Simulation summary

crystal	symmetry	method	result
DyFe6Ga6	Immm	r2SCAN	unit cell volume 368.7 Å³; number of atoms in the cell 26; volume per atom 14.18 Å³
HfNb2N3	I4/mmm	r2SCAN	cell volume V (12 atoms) 133.3 Å³
monoclinic ScTi4Se8	#5	r2SCAN	volume of the unit cell (Z = 2) 576.9 Å³; volume per atom 22.19 Å³
monoclinic TlPbCuSiO4	#7	r2SCAN+U	cell volume V (Z = 4) 529.3 Å³